Computed values

When ordered BeSe0.5Te0.5 in I-42d is calculated with OFR2, the enthalpy of formation is -0.6 eV atom⁻¹.
We ran r²SCAN+rVV10 on Rb2UHfS6 in R-3m and found that its enthalpy of formation is -1.6 eV atom⁻¹.
When AuGe2Se2 in C2/m is calculated with r²SCAN+rVV10, the enthalpy of formation is -0.1 eV atom⁻¹.
When Rb2CrO3 in Cmcm is calculated with r²SCAN+U, the enthalpy of formation is -2.0 eV atom⁻¹.
When LiTi4Ru6SnSb3 in R3m is calculated with r²SCAN+rVV10, the enthalpy of formation is -0.6 eV atom⁻¹.
We ran HSE06+D3 on MgCdGe2N4 in Pc and found that its enthalpy of formation is -0.4 eV atom⁻¹.
We ran PBEsol on Sr7Mg16CdP16 in P-3m1 and found that its enthalpy of formation is -0.9 eV atom⁻¹.
We ran r2SCAN on Sc2ZrCo2 in P4/mbm and found that its enthalpy of formation is -0.1 eV atom⁻¹.
We ran PBEsol on Ti2V4CN5 in P3m1 and found that its enthalpy of formation is -1.2 eV atom⁻¹.
When rocksalt HgSe in Fm-3m (rock-salt (B1) input geometry) is calculated with r2SCAN, the enthalpy of formation is -0.1 eV atom⁻¹. Experiment gives HgSe (F-43m) a formation enthalpy of -43.3 kJ/mol, or -0.224 eV/atom.
We ran MACE-MPA-0 (machine-learned potential) on ScHfIn in P4/nmm and found that its enthalpy of formation is -0.2 eV atom⁻¹.
When Ti2Ni2RhPtAl2 in P-4m2 is calculated with r2SCAN, the enthalpy of formation is -0.8 eV atom⁻¹.